Calculated properties

LaTh3Zn2 (Fmm2) / DFT-PBEsol / volume of the conventional unit cell (Z = 4): 621.8 Å³
K2PdBrF3 (Amm2, #38) / r2SCAN+rVV10 / volume of the conventional unit cell (14 atoms): 272.2 Å³ / volume per atom: 19.44 Å³
Li2HgSiSe4 (I-42m) / r2SCAN0 / volume of the conventional unit cell (16 atoms): 377.3 Å³ / volume per atom: 23.58 Å³
CuWO4 (P-1) / DFT-r2SCAN / volume of the conventional unit cell: 145.8 Å³ / number of atoms in the cell: 12
RbNiBr3 (rubidium nickel bromide) (P63/mmc, #194) / r2SCAN+rVV10 / volume of the conventional unit cell (Z = 2): 281.6 Å³
BeHg3TeS3 (R3m, #160) / DFT-r2SCAN / volume of the conventional unit cell (hexagonal axes, Z = 3): 594.9 Å³ / volume per atom: 24.79 Å³
Cu-Ni-Al compound Cu2NiAl (Fm-3m, #225) / DFT-PBEsol / volume of the conventional unit cell: 187.0 Å³ / number of atoms in the cell: 16
In2PSb (P4/mmm, #123) / PET-MAD-S 1.6 (machine-learned potential) / volume of the conventional unit cell: 98.47 Å³ / number of formula units Z: 1
Ag2InGaO4 (silver indium gallium oxide) (P2/m, #10) / DFT-r2SCAN / volume of the conventional unit cell: 106.5 Å³ / number of formula units Z: 1 / volume per atom: 13.31 Å³
Li4CoF7 (F-43m) / PET-OMat-S (machine-learned potential) / volume of the conventional unit cell: 582.7 Å³ / number of atoms in the cell: 48
HfTaC2 (hafnium tantalum carbide) (R-3m, #166) / DFT-PBEsol / volume of the conventional unit cell (hexagonal axes, Z = 3): 138.9 Å³
BaSrTe2 (barium strontium telluride) (R3m, #160) / DFT (LDA) / volume of the conventional unit cell (hexagonal axes): 453.4 Å³ / number of formula units Z: 3
SrCa3Cu2Sb2 (strontium calcium copper antimonide) (P-4m2, #115) / SevenNet-l3i5+D3(BJ) (machine-learned potential) / volume of the conventional unit cell: 204.6 Å³ / number of atoms in the cell: 8
Ba-In-Ga compound BaIn3Ga (I4mm, #107) / DFT-r2SCAN / volume of the conventional unit cell: 280.9 Å³ / number of formula units Z: 2
Gd-Ti-Fe compound GdTi4Fe5 (P4/mmm, #123) / DFT-r2SCAN / volume of the conventional unit cell (Z = 1): 150.0 Å³
CaH2 (calcium hydride) (Fm-3m, #225) / DFT (LDA) / volume of the conventional unit cell: 149.1 Å³ / number of formula units Z: 4
Sr2CaTi2O7 (strontium calcium titanium oxide) (I4mm, #107) / rigid-ion Morse (force field) / volume of the conventional unit cell: 305.7 Å³ / number of formula units Z: 2
Ag2PbZrS2Se2 (C2) / DFT-HSE06 (remark: doubtful: it relaxed to a cell whose proportions differ from the given one's by over 8%) / volume of the conventional unit cell (Z = 2): 434.7 Å³
SmRu2Si2 (I4/mmm) / DFT-PBE / volume of the conventional unit cell: 171.5 Å³ / number of atoms in the cell: 10
AgPb2Nb3O10 (silver lead niobium oxide) (P3m1, #156) / DFT-r2SCAN / volume of the conventional unit cell: 891.5 Å³ / number of formula units Z: 4 / volume per atom: 13.93 Å³
LiPtH (lithium platinum hydride) (P4/mmm, #123) / PET-OMat-S (machine-learned potential) / volume of the conventional unit cell: 31.01 Å³ / number of formula units Z: 1
Ca2HfSnO6 (calcium hafnium tin oxide) (Fm-3m, #225) / DFT-PBE / volume of the conventional unit cell: 546.0 Å³ / number of formula units Z: 4 / volume per atom: 13.65 Å³
Sr-Pt-Sn compound SrPtSn (P213, #198) / PET-OMat-S (machine-learned potential) / volume of the conventional unit cell (Z = 4): 350.1 Å³
Hg2STe (P3m1) / PET-OMat-S (machine-learned potential) / volume of the conventional unit cell: 127.6 Å³ / number of formula units Z: 1